Task: estimate the SevenNet-l3i5+D3(BJ) (machine-learned potential) result for AuScO2 (R-3m).
Answer: elastic constant C44 16.24 GPa, Poisson's ratio (Hill average) 0.386, longitudinal speed of sound in a polycrystal 4.734 km/s, transverse speed of sound in a polycrystal 2.039 km/s and elastic Debye temperature 285.3 K

Q: What does MACE-MPA-0 (machine-learned potential) give for Ru2Al2Co (#160)?
A: The elastic constant C44 is 67.56 GPa, the Poisson's ratio (Hill average) is 0.293, the longitudinal speed of sound in a polycrystal is 6.134 km/s, the transverse speed of sound in a polycrystal is 3.318 km/s and the elastic Debye temperature is 460.4 K.